First-principles data

| Formula | Space group | Method | Result |
|---|---|---|---|
| Ba3SrS4 | Cmmm | r²SCAN+rVV10 | Ba rms displacement from equilibrium along a, ⟨u_a²⟩^(1/2), at 298 K 0.097 Å; square root of the b-axis mean-square displacement of Ba at 298 K 0.097 Å; root mean square atomic displacement (Ba, ∥ c, 298 K) 0.096 Å; Sr rms displacement from equilibrium along a, ⟨u_a²⟩^(1/2), at 298 K 0.099 Å; square root of the b-axis mean-square displacement of Sr at 298 K 0.099 Å; root mean square atomic displacement (Sr, ∥ c, 298 K) 0.102 Å |
| Sc3Si5 | Fdd2 | r2SCAN | Si–Si nearest-neighbor distance 2.38 Å; NN Sc–Si separation 2.73 Å |
| La5AgTe8 | I-4 | r²SCAN+rVV10 | Ag 4d electron count per atom (filled states) 9.9; normalized first moment of the occupied Ag 4d projected density of states about the VBM -3.32 eV; La 5d electron count per atom (filled states) 1.9; La 4f electron count per atom (filled states) 0.2; normalized first moment of the occupied La 4f projected density of states about the VBM -1.18 eV; Te 5s electron count per atom (filled states) 1.7 |
| Ba(AsF6)2 | P-1 | r²SCAN+SOC | magnitude of the valence-band spin splitting 0.00 meV; valence-band linear Rashba/Dresselhaus spin-splitting coefficient 0.00 eV Å; energy separation of the spin-split conduction bands 0.00 meV; SOC-induced spin-splitting parameter α (conduction band) 0.00 eV Å |